First-principles data

V9Mn2 (C2/m) was studied in r2SCAN, where its Bader partial charge averaged over V sites equals 0.23 e and its Bader partial charge averaged over Mn sites equals -1.03 e.

orthorhombic Ni3Bi2 (Ibam, No. 72) was studied in r2SCAN, where its Bader partial charge averaged over Ni sites equals -0.16 e and its Bader partial charge averaged over Bi sites equals 0.24 e.

Within r2SCAN+rVV10, triclinic C13H13N5S (P-1, No. 2) is found to have a Bader partial charge averaged over C sites of 0.35 e, a Bader partial charge averaged over H sites of 0.17 e, a Bader partial charge averaged over N sites of -1.37 e and a Bader partial charge averaged over S sites of 0.11 e.

Within r2SCAN, tetragonal Pd12Ag3Sb (P4/mmm, No. 123) is found to have a Bader partial charge averaged over Pd sites of -0.10 e, a Bader partial charge averaged over Ag sites of 0.16 e and a Bader partial charge averaged over Sb sites of 0.72 e.

cubic LaNi4Zn (F-43m, No. 216) was studied in r2SCAN, where its Bader partial charge averaged over La sites equals 1.27 e, its Bader partial charge averaged over Ni sites equals -0.35 e and its Bader partial charge averaged over Zn sites equals 0.12 e.

monoclinic Zn3Ga2Te6 (C2, No. 5) was studied in r2SCAN+rVV10, where its Bader partial charge averaged over Zn sites equals 0.57 e, its Bader partial charge averaged over Ga sites equals 0.70 e and its Bader partial charge averaged over Te sites equals -0.52 e.

Within r2SCAN+rVV10, Cs4La3CeS8 (R-3m) is found to have a Bader partial charge averaged over Cs sites of 0.79 e, a Bader partial charge averaged over La sites of 1.93 e, a Bader partial charge averaged over Ce sites of 1.89 e and a Bader partial charge averaged over S sites of -1.35 e.

orthorhombic Ba3Mg8Zn3 (Immm, No. 71) was studied in r2SCAN, where its Bader partial charge averaged over Ba sites equals 1.08 e, its Bader partial charge averaged over Mg sites equals 0.48 e and its Bader partial charge averaged over Zn sites equals -2.37 e.